Simulation summary

According to r2SCAN+U shifted to the HSE06 gap, CsNa2MnO4 (space group I-42m) has an onset of direct absorption at 1 per μm of 3.72 eV, a calculated onset above band gap of 0.06 eV, an onset of direct absorption at 10 per μm of 3.81 eV, a direct absorption at 589 nm of 0.00 per μm and an efficiency of an ideal solar cell 0.5 μm thick by direct absorption of 0.5 %. At the r2SCAN level, NaLiSiF6 (space group P312) shows a formation energy of -3.37 eV per atom.